We ran DFT (r2SCAN) on Zn₄NiSc [C2/m, #12] and found that its Vzz(Sc) is 3.40 ×10²¹ V/m², its EFG asymmetry parameter η at the Sc site is 0.35, its absolute value of eQV_zz/h at the scandium nucleus is 18.1 MHz, its highest Sc NQR frequency is 3.83 MHz, its Vzz(Ni) is 1.85 ×10²¹ V/m² and its EFG asymmetry parameter η at the Ni site is 0.72.
We ran DFT (r2SCAN) on the (100) surface of cubic BaTiO3 [Pm-3m] (ending in half a plane of TiO2 over BaO) and found that its isotropic surface stress f (tensile positive) is 1.3 N/m.
When Nb₃C₂As [P6₃/mmc, #194] is calculated with DFT (r2SCAN), the ε″ (interband, 0.5 eV) is 115, the ε″ (interband, 0.75 eV) is 72, the ε″ (interband, 1 eV) is 40, the ε″ (interband, 1.25 eV) is 28, the ε″ (interband, 1.5 eV) is 33 and the ε″ (interband, 2 eV) is 28.
When In₂CaS₄ [Imma, #74] is calculated with DFT (r2SCAN), the shortest In–S distance is 2.46 Å and the shortest Ca–S distance is 2.74 Å.
When LaTaON2 [Pmc21] is calculated with DFT (r2SCAN), the constant-volume specific heat capacity at 298 K is 0.271 J/(g K).
We ran r2SCAN+U on V₄Zn₂O₉ [P-1, #2] and found that its conduction-band effective mass at 14° to the b direction is 3.3 mₑ, its electron eff. mass (19° off the (100) normal) is 11 mₑ and its electron effective mass in a direction tilted 13 degrees from the c axis is 18 mₑ.
We ran DFT (r2SCAN) on Ga₂ZnCu₅ [I4/mmm, #139] and found that its mean atoms-in-molecules (AIM) charge on Cu is -0.11 e, its mean atoms-in-molecules (AIM) charge on Zn is 0.23 e and its mean atoms-in-molecules (AIM) charge on Ga is 0.15 e.
When Y2PdSn [P21/m] is calculated with DFT (r2SCAN), the stiffness matrix element C11 is 136 GPa, the stiffness matrix element C12 is 59.9 GPa, the stiffness matrix element C13 is 38.0 GPa, the stiffness matrix element C22 is 117 GPa, the stiffness matrix element C23 is 75.4 GPa and the stiffness matrix element C33 is 101 GPa.